Calculations on CaCd3O4 (Pm-3m) with HSE06 yield a calculated minimum direct band gap of 2.42 eV and a calculated E_gap with SO coupling of 1.21 eV.
Calculations on Mn3Co3Sb2O16 (P1) with r2SCAN+U yield a largest sphere-integrated spin magnetisation of 2.63 Bohr magnetons.
With r²SCAN, we obtain for neutral argon at an interstitial site in tungstenite (WS2) (P6_3/mmc) (24-atom supercell, W-rich conditions) (remark: doubtful: it includes the strain energy of another functional's geometry) a defect formation enthalpy ΔH_f of 3.79 eV.
With r2SCAN+U, we obtain for Fe2OF3 (Amm2) a B_0 of 134 GPa.
With r²SCAN, we obtain for Zr2BS (R-3m) an unscreened free-electron (Drude) plasma energy of 4.88 eV, a lowest principal unscreened plasma frequency of 2.89 eV, a lowest plasmon excitation energy of 19.62 eV, an interband transition threshold of 0.61 eV, a solar-weighted absorptance of an optically thick sample of 53 % and a luminous transmittance of a 10 nm thick film of 30 %.
Calculations on AuCu2Sc8 (C2/m) with r²SCAN yield a stiffness matrix element C11 of 109 GPa, a stiffness matrix element C12 of 50.1 GPa, a stiffness matrix element C13 of 43.1 GPa, a stiffness matrix element C22 of 123 GPa, a stiffness matrix element C23 of 57.8 GPa and a stiffness matrix element C33 of 93.8 GPa.
With r²SCAN, we obtain for Ga2CoGd (Cmmm) a Gd phonon band center of 89 cm-1, a Co phonon band center of 184 cm-1 and a Ga phonon band center of 160 cm-1.
With r²SCAN, we obtain for MgP2 (Cmce) (temp. 300 K) an a-axis phonon thermal conductivity κ_ph of 4.0 W/(m·K), a κ_ph ∥ b of 2.9 W/(m·K) and a lattice thermal conductivity along the c axis of 3.6 W/(m·K).
Calculations on KCo(SO4)2 (P-1) with HSE06 yield a calculated minimum direct band gap of 2.73 eV.
Calculations on a (1 0 0) slab of MgB2O4 (C2/c) (terminated by B over 2 O) with r²SCAN yield a specific surface energy of 0.51 J m⁻².
With MACE-MPA-0 (machine-learned potential), we obtain for Ti2Hg3Cs2S8 (P-1) a B_0 of 10 GPa.
Calculations on TaTl3Se4 (I-43m) with r2SCAN and r2SCAN+rVV10 yield an ε_∞ of 7.24, an ε_ionic of 10.4, an index of refraction of 2.69, a birefringence Δn of 0.000, a below-gap reflectance of 0.210 and an electronic contribution to the polarizability of 39.3 Å³ per formula unit.
With r²SCAN, we obtain for Ga5InNi2 (Immm) a wavelength of the dip in R(λ) of 460 nm and a R_min at the reflectivity dip of 56 %.
Calculations on MoSi2 (101) with a Zr3O (10-11) overlayer with r2SCAN+rVV10 yield an interface separation energy of 3.65 J m⁻², a minimum atom–atom distance between film and substrate of 2.49 Å and a Φ(film) − Φ(substrate) of -1.90 eV.
With r2SCAN+rVV10, we obtain for SrNa4Si2Te6 (C2) a calculated energy gap of 2.25 eV.
Calculations on AgRu (Pmma) with r²SCAN yield a V/N of 15.6 Å3/atom.
Calculations on a (1 1 0) slab of Sr2OTe (Cmcm) (thickness t = 8.1 Å) with r²SCAN yield a specific surface energy of 0.62 J m⁻².
With r²SCAN, we obtain for AlInAuCa (Cmc2_1) a σ_abs/V for a small spherical nanoparticle in water at λ = 400–700 nm of 12 μm²/μm³ and a σ_abs/V for a small spherical nanoparticle in water at λ = 700–1350 nm of 6.1 μm²/μm³.
Calculations on PtLaSbO6 (P312) with r²SCAN (remark: signs depend on the cell's orientation) yield a piezoelectric coefficient e14 of 0.16 C m⁻² and a piezoelectric coefficient e22 of -0.33 C m⁻².
With r²SCAN, we obtain for PdFeLaSb2 (P2_1/m) a La 5d PDOS at E_F (states/eV/La atom) of 0.35, a La 4f PDOS at E_F (states/eV/La atom) of 0.11, a Fe 3d PDOS at E_F (states/eV/Fe atom) of 0.59, a Pd 4d PDOS at E_F (states/eV/Pd atom) of 0.20, a Sb 5s PDOS at E_F (states/eV/Sb atom) of 0.022 and a Sb 5p PDOS at E_F (states/eV/Sb atom) of 0.26.
With r2SCAN+rVV10, we obtain for MgF2 (100) with a NiB (010) overlayer (remark: this method failed a lab check: work of separation) an interface separation energy of 0.49 J m⁻².
Calculations on NaNO3 (10-11) on a hexagonal GaN (11-20) substrate with r2SCAN+rVV10 with HSE06 band edges yield a barrier height for holes going from the film to the substrate of -2.09 eV and a barrier height for electrons going from the substrate to the film of -0.157 eV.
With r2SCAN+D3(BJ), we obtain for HfSeTe (P3m1) (+1% equibiaxial strain in (0001)) a cell length a of 3.901 Å, a lattice parameter c of 6.480 Å, a volumetric mass density of 7.487 g/cm3, a nearest-neighbor distance averaged over all atoms of 2.747 Å, a minimum first-shell coordination distance d_min of Hf of 2.676 Å and a first-shell Hf bond distance (max.) of 2.890 Å.
Calculations on MgPTe3 (C2/m) with r2SCAN+rVV10 yield an electron effective mass along b of 0.33 m0, an electron effective mass m_e* at 17° to [10−1] of 0.39 m0 and an electron effective mass m_e* at 12° to [101] of 1.1 m0.
With DD-RSH-CAM with spin-orbit coupling, we obtain for InRb2Te2 (P2_1/c) a calculated excess of the smallest direct bandgap over the fundamental bandgap at the DD-RSH-CAM level of 0.45 eV.
Calculations on Cu3Ir (R-3m) with r²SCAN yield an imaginary part of the interband dielectric function at 3 eV of 12 and an imaginary part of the interband dielectric function at 5 eV of 6.4.
With r²SCAN, we obtain for Tb3Se4 (I-43d) a Re(ε) at 633 nm of 5.3 and an imaginary part of the dielectric function at 633 nm of 3.6.
Calculations on Cs4IO5 (I4) with r2SCAN+rVV10 yield a total spin magnetic moment with spin-orbit coupling of 1.00 μB per formula unit.
With a learned potential, on slabs that it relaxed and DFT didn't, we obtain for Nb3LaO9 (P6_3/m) an average surface energy of the equilibrium crystal shape from slabs relaxed with a machine-learned potential rather than DFT of 0.53 J m⁻², an area fraction of the dominant facet family in the Wulff shape (MLIP-relaxed slabs, no DFT relaxation) of 69 %, an equilibrium morphology flatness from MLFF-optimised slabs without DFT re-optimisation of 1, an elongation of the Wulff polyhedron based on surface slabs relaxed by a machine-learned force field instead of DFT of 1.92 and a sphericity of the equilibrium crystal shape from slabs relaxed with a machine-learning potential rather than DFT of 0.88.
Calculations on K2NaInCl6 (P21/c) with r2SCAN+rVV10 yield a K a-axis RMS displacement at 298 K of 0.190 Å, a √⟨u_b²⟩ of K at 298 K of 0.171 Å, a r.m.s. amplitude of thermal vibration of K along the c-axis at T = 298 K of 0.184 Å, a Na a-axis RMS displacement at 298 K of 0.157 Å, a √⟨u_b²⟩ of Na at 298 K of 0.148 Å and a r.m.s. amplitude of thermal vibration of Na along the c-axis at T = 298 K of 0.148 Å.
With r2SCAN+rVV10, we obtain for C16H14N4S2 (Pc) a density of states effective mass for electrons of 2.3 m0, an effective density of states for electrons at T = 300 K of 8.6e+19 cm⁻³, an energy separation to the next conduction band of 0.00 eV, a m_h* of 6.0 m0, a m_h* (DOS) of 8.2 m0 and an effective valence band density of states (300 K) of 5.9e+20 cm⁻³.
Calculations on Fr2KAs (P63/mmc) with r2SCAN+rVV10 shifted to the HSE06 gap yield a long-wavelength limit of the optical refractive index n_∞ of 2.85, an ε_∞ of 8.15, a refractive index at 589 nm of 1.20, a long-wavelength birefringence of 0.142, a double refraction for 589 nm light of 0.591 and a direct absorption onset at α = 1 μm⁻¹ of 0.67 eV.